Calculated properties

- Ti6FeP2 in P-62m, No. 189: r²SCAN unit cell volume (9 atoms) 132.2 Å³
- Sc3Ru2Ni in P4/mmm, No. 123: PBEsol unit cell volume (6 atoms) 93.99 Å³, volume per atom 15.66 Å³
- HfNbC2 in P4/mmm, No. 123: PET-OMat-S (machine-learned potential) unit cell volume 47.70 Å³, number of atoms in the cell 4
- Mn2BiSe in C2/m, No. 12: HSEsol unit cell volume 177.0 Å³, number of formula units Z 2